First-principles data

| formula | symmetry | case | method | remark | result |
|---|---|---|---|---|---|
| Tl2CoCl2F2 | C2/m | - | r²SCAN+U+rVV10 | - | m_dh* 3.0 m_e; effective DOS N_v (T = 300 K) 1.3e+20 cm⁻³; splitting between the top valence band and the next same-spin band 0.16 eV |
| Ca2ZnWN4 | Pmn21 | - | r2SCAN meta-GGA | - | electron DOS mass m_de 3.1 m_e; conduction band effective density of states N_c at 300 K 1.3e+20 cm⁻³; E_CB2 − E_CB1 0.52 eV; hole effective mass m_p* 5.2 m_e; m_dh* 7.6 m_e; effective DOS N_v (T = 300 K) 5.2e+20 cm⁻³ |
| Zn2SiO4 phase II | - | Co-on-Zn substitution, in the growth that favours it most | r²SCAN with HSE06 band edges | - | formation energy (E_F = E_g/2) 0.16 eV |
| MgScNO | Pbcm | at 3 GPa | r2SCAN meta-GGA | - | average electron effective mass 0.66 m_e |
| P4/mmm BaNb4O6(100) on Fm-3m VN(100), fit 2 | - | - | r²SCAN+rVV10 | - | W_sep 3.56 J/m2; closest atomic contact across the interface 2.07 Å; contact potential difference -0.468 eV |
| Pd4Si | Fdd2 | - | r2SCAN meta-GGA | - | mean atomic volume 15 Å³/atom |
| Zr2SiO6 | P21/c | - | r2SCAN meta-GGA | - | theoretical density 5.37 g/cm³; crystal binding energy relative to isolated atoms 7.12 eV per atom |
| Nd2Co3Al9 | Cmcm | - | r2SCAN meta-GGA | - | worst-axis ρ_0λ 44.8 ×10⁻¹⁶ Ω m² |
| PbAlF5 | I4/m | - | r2SCAN meta-GGA | - | r2SCAN gap without SOC 5.86 eV |
| Cu2SnSe2S | Cmc21 | at 300 K | r2SCAN meta-GGA | - | median mean free path of heat-carrying phonons 250 nm; median heat-carrier speed 2.1 km s⁻¹; median lifetime of heat-carrying phonons 93 ps |
| Zr8Co2Ru | C2/m | - | r2SCAN meta-GGA | - | worst-axis ρ_0λ 36.6 ×10⁻¹⁶ Ω m² |
| Sc8IrGa3 | P63mc | - | r2SCAN meta-GGA | - | average volume of scandium atoms by Bader partitioning 13.1 Å3; average volume of iridium atoms by Bader partitioning 38.3 Å3; average volume of gallium atoms by Bader partitioning 34.4 Å3 |
| TaNi2Pt | I-4m2 | - | r2SCAN meta-GGA | - | colour parameter L* 80; CIELAB a* (+ red, − green) -2; CIE 1976 b* coordinate 0.00; CIELAB chroma 2 |
| Fe2Pd8Bi | C2/m | - | r2SCAN meta-GGA | - | magnetic moment 0.8 μB per atom |
| La8Bi4SbTe3 | R-3m | - | r²SCAN+rVV10 | - | average volume of lanthanum atoms by Bader partitioning 25.0 Å3; average volume of bismuth atoms by Bader partitioning 46.3 Å3; average volume of antimony atoms by Bader partitioning 45.5 Å3; average volume of tellurium atoms by Bader partitioning 44.1 Å3 |
| Ba2Tb2Co4O11 | P2 | - | r²SCAN+U | - | bulk modulus 153 GPa |
| Cs2AcBiS4 | P2/m | - | r²SCAN+rVV10 | - | per-atom electron population of the occupied Ac(5f) states 0.5; centroid of the occupied Ac 5f PDOS (E_VBM = 0) -2.63 eV; per-atom electron population of the occupied S(3p) states 4.9; centroid of the occupied S 3p PDOS (E_VBM = 0) -1.30 eV |
| CrMoO4Cl | C2/m | - | r²SCAN+U | - | mean atomic volume 16 Å³/atom |
| HfTa2P(100) surface | Cmcm | terminated by HfTa2P over HfTa2P | r2SCAN meta-GGA | - | isotropic part of the surface stress tensor (positive for tension) 2.9 N/m |
| Ca4Au10In3 | Cmce | - | r2SCAN meta-GGA | - | bulk modulus 82 GPa |
| Li2YScSe2S2 | P2/m | - | r2SCAN meta-GGA | - | average distance d_avg from Se to the 6 nearest atoms 2.741 Å; average distance d_avg from S to the 6 nearest atoms 2.743 Å |
| CaPtSi | P213 | p-type transport | HSE06 + spin-orbit coupling | - | peak relaxation-time-normalized power factor at 300 K 1.1 ×10¹⁰ W/(m K² s); peak relaxation-time-normalized power factor at 600 K 3.9 ×10¹⁰ W/(m K² s); peak relaxation-time-normalized power factor at 900 K 8.2 ×10¹⁰ W/(m K² s) |
| TaB3 | C2/m | - | r2SCAN meta-GGA | - | σ_abs/V for a small spherical nanoparticle in water at λ = 400–700 nm 16 μm²/μm³; σ_abs/V for a small spherical nanoparticle in water at λ = 700–1350 nm 4.9 μm²/μm³ |
| TiV2Mn3 | P4/mmm | - | r2SCAN meta-GGA | - | bare Drude plasma energy 4.20 eV; minimum Drude plasma frequency over polarization directions 3.97 eV; lowest-energy plasmon 9.93 eV; solar absorptance of an opaque sample 44 %; visible transmittance T_vis at a film thickness of 10 nm 25 %; energy width ΔE of the hyperbolic window 0.00 eV |
| Fe2Ir3 | R-3m | - | r2SCAN meta-GGA | - | calculated fundamental gap including spin–orbit effects 0.00 eV |
| BiMnO(PO4) | P21/c | - | HSE06 hybrid DFT | - | calculated band-gap energy 4.1 eV |
| Hf4RhAl | I422 | - | r2SCAN meta-GGA | - | worst-axis ρ_0λ 54.6 ×10⁻¹⁶ Ω m² |
| TaOI2Br | C2/m | - | r²SCAN + spin-orbit coupling | - | valence-band spin splitting 0.00 meV; linear-in-k valence-band spin-splitting parameter 0.00 eV Å; conduction-band spin splitting 0.00 meV; SOC-induced spin-splitting parameter α (conduction band) 0.00 eV Å |
| NiCo2Cd3 | P4/mmm | - | DFT (PBEsol) | - | magnetic moment 0.3 μB per atom |
| Fe2P-type Pd2Ge | - | - | r²SCAN, at 300 K with vibrations | - | mean atomic volume at T = 300 K (r²SCAN, lattice vibrations included) 15.25 Å³/atom |
| La6NiSn2 | P-62m | - | r2SCAN meta-GGA | metallic, and in good metals electrons carry most of the heat | Pugh's ratio B/G 2.31; longitudinal elastic wave velocity (v_l) 3.22 km s⁻¹; shear sound velocity 1.68 km s⁻¹; v_m 1.88 km s⁻¹; Debye temperature 178 K; lower limit of lattice thermal conductivity 0.37 W/m·K |
| InAs(110) deposited on PbS(100), coincidence cell 2 | - | - | r²SCAN+rVV10 | - | W_sep 0.559 J/m2; closest atomic contact across the interface 2.61 Å; interface dipole potential 0.910 eV |